Calculated properties

Task: estimate the DFT (PBEsol) result for Ni5Ag3 in Fmmm, #69 (under uniaxial strain of -1.2% in the [100] direction).
Answer: volume 12.7 Å³ per atom

Task: estimate the DD-PBE0 result for Cu2CdSiS2Se2 in C2, #5.
Answer: calculated band gap 1.68 eV